Calculations on cubic BiLa4Sb3 [Pm-3m] with SCAN (remark: doubtful: it includes the strain energy of another functional's geometry) yield an energy of mixing from LaSb and LaBi in the Fm-3m structure of 1.878 meV/atom.
With r²SCAN+U, we obtain for tetragonal CrF6MgRb2 [P4/mmm] a largest atomic moment of 3.17 μB, a magnetisation of 0.00 T and a lead of parallel spins over the best other order of -9 meV per magnetic atom.
Calculations on tetragonal AlCo2W [P4/mmm] with LDA yield a density of states within about 0.2 eV of the Fermi level of 0.431 states/eV per atom and a mean Fermi velocity of 4.030 10⁵ m/s.
With r²SCAN, we obtain for triclinic CsH5HfO5 [P-1] a volume of 12.3 Å³/atom.
With PBE+D3(BJ), we obtain for a two-dimensional crystal of monoclinic ordered Sn0.5Ge0.5Sb2Te4 [Cm] (2-layer slab) a cleavage energy of 0.52 J/m2.
Calculations on CaN2 [I4/mmm] with r²SCANh yield a formation energy of -0.62 eV/atom.
With HSE06, we obtain for monoclinic BaNa2O2 [C2/c] a magnetic moment of 0.00 μB/atom.
Calculations on rhombohedral AgP2SbSe6 [R-3] with r²SCAN yield a volume of 26.8 Å³/atom.
With HSE06, we obtain for tetragonal AgBe2InTe4 [I-4] a computed band gap of 1.62 eV.
With r²SCAN, we obtain for K2Na7Ca3O4 [R-3m] a density of 1.70 g/cm³, a cohesive energy of 3.03 eV/atom and a states at Fermi level of 0.403 per eV per atom.
Calculations on α-germanium telluride with r²SCAN+D4 yield a density-of-states mass of the electrons of 0.88 mₑ, an electrons' least distance to the next band, among the states near their edge of 0.21 eV, an electron mass in the lightest direction of 0.11 mₑ, an electron mass in the heaviest direction of 0.36 mₑ, an electrons' distance to the next band at their edge of 0.28 eV and a density-of-states mass of the holes of 1.01 mₑ.
Calculations on Heusler PbPd2Y [Fm-3m] with PBE yield a density of 10.28 g/cm³, an energy above competing phases of 11 meV/atom, a cohesive energy of 4.33 eV/atom and a states at Fermi level of 0.51 per eV per atom.